Calculated properties

| Crystal | Space group | Theory | Remark | Net moment per formula unit [μB] |
|---|---|---|---|---|
| monoclinic Ge2SeS | P21/m | r²SCAN+rVV10 | - | 0.00 |
| KTh2S4 | P21/m | DFT (r2SCAN) | the magnetic order is undecided | 1.00 |
| orthorhombic GdLuO3 (gadolinium lutetium oxide) | Pnma | DFT-PBEsol | other calculations of this phase find no net moment | 7.0 |
| rhombohedral KCu2Si (potassium copper silicide) | R-3m | DFT (r2SCAN) | - | 0.00 |
| BaPt2Bi2 | I4/mmm | DFT-PBEsol | - | 0.00 |
| cubic Cs3Sb | Fm-3m | DFT (r2SCAN) | - | 0.00 |
| monoclinic Mg2HfZr3N6 (magnesium hafnium zirconium nitride) | C2 | DFT (r2SCAN) | - | 0.00 |
| gamma′-TiCo3 | - | DFT (r2SCAN) | - | 2.83 |
| CoMoSi4 | Cmmm | DFT-PBEsol | another spin order may be lower | 0.51 |
| triclinic K14Pb17O24 (potassium lead oxide) | P1 | DFT (r2SCAN) | - | 0.00 |
| tetragonal Pb2WO5 (lead tungsten oxide) | P4mm | r²SCAN+rVV10 | - | 0.00 |
| orthorhombic VSiB | Pnma | DFT (r2SCAN) | - | 0.00 |
| WRe2Ni2Os | Pmma | DFT (r2SCAN) | - | 0.00 |
| Rb3Pt2Ag | Ibam | r²SCAN+rVV10 | - | 0.00 |
| monoclinic Cu2MnGeSe3Te | Cm | hybrid DFT (HSE06) | another spin order may be lower | 5.00 |
| rhombohedral Sr6Ta5O18 (strontium tantalum oxide) | R-3 | DFT (r2SCAN) | - | 0.94 |
| tetragonal MnFeSe2 (manganese iron selenide) | P-4m2 | DFT (r2SCAN) | - | 0.00 |
| rhombohedral MnGeTe2 | R-3m | r²SCAN+rVV10 | - | 0.00 |
| CuAu-I-type PtMn | - | DFT-PBEsol | - | 0.00 |
| trigonal In2SbSeS | P-3m1 | r²SCAN+rVV10 | - | 0.00 |
| CuAl2-type CrSb2 | - | DFT (r2SCAN) | - | 2.34 |
| NdAlSi2 | P-3m1 | DFT (r2SCAN) | another spin order may be lower | 3.33 |
| monoclinic Ni-Co-Ag compound Ni5Co2Ag4 | Cm | DFT (r2SCAN) | another spin order may be lower | 7.09 |
| orthorhombic Mn2C (manganese carbide) | Pnnm | r²SCAN+rVV10 | - | 5.22 |
| rhombohedral AgNiAsO4 | R-3 | DFT (r2SCAN) | - | 0.00 |
| cubic MgCrF3 (magnesium chromium fluoride) | Pm-3m | DFT (r2SCAN) | - | 5.0 |
| tetragonal Dy-Zn compound Dy5Zn3 | P4/mmm | DFT (r2SCAN) | 4f moments left out; the magnetic order is undecided | 1.3 |
| trigonal GaGeTe | P-3m1 | r²SCAN+rVV10 | - | 0.00 |
| triclinic Ni2Al2O2(AsO3)(AsO4) | P-1 | r²SCAN+U | - | 0.00 |
| EuGa2 | P6/mmm | DFT (r2SCAN) | - | 0.00 |
| orthorhombic TaV3O8 (tantalum vanadium oxide) | Pmmm | DFT (LDA) | another spin order may be lower | 3.93 |
| monoclinic In2V2O7 (indium vanadium oxide) | Cm | r²SCAN+U | - | 2.00 |